- cubic ZnSe, [001] axis strained by -2.4%, remaining dimensions unchanged: HSE06@PBE calculated direct gap E_g,dir 2.448 eV [expt.: unstrained ZnSe (F-43m): band gap 2.8 eV (bulk)]
- CoAgAl2 in Fm-3m: EAM (force field) elastic tensor component C11 25.36 GPa, elastic tensor component C12 79.58 GPa, elastic tensor component C44 27.17 GPa
- TaNbC in P3m1: DFT (LDA) DOS within ~0.2 eV of E_F 0.331 states/eV per atom
- Nb2Mo2O11 in C2/m: DFT (r2SCAN) calculated density 4.36 g/cc, ΔE vs. competing phases 32 meV per atom, cohesive energy E_c 6.12 eV atom⁻¹
- KMgAs in P6_3/mmc: r2SCAN+rVV10 low-frequency dielectric constant 10.8
- RbCaSb in P4/nmm: PET-MAD-S 1.6 (machine-learned potential) formation enthalpy -1.00 eV atom⁻¹
- LiMgPt3Zn in P4mm: DFT (r2SCAN) formation enthalpy -0.70 eV atom⁻¹
- GaYN2 in P-4m2: DFT (PBEsol) harmonic average of the effective mass of holes over crystal directions 1.358 m_e, shear modulus (VRH average) 32.61 GPa, Hill-averaged Young's modulus 90.63 GPa, elastic tensor component C11 224.8 GPa, elastic tensor component C12 67.52 GPa
- ordered Hf0.25Ti0.75N in Pm-3m: PET-OMAD-S (machine-learned potential) formation enthalpy -1.93 eV atom⁻¹
- Tl2CuBeF6 in P-1: DFT (r2SCAN) net magnetic moment μ 0.10 μ_B/atom
- ThTe in P-6m2: r2SCAN+rVV10 formation enthalpy -1.25 eV atom⁻¹
- Fe2CrBr6 in Pnnm: r2SCAN+U+rVV10 calculated density 4.74 g/cc, ΔE vs. competing phases 56 meV per atom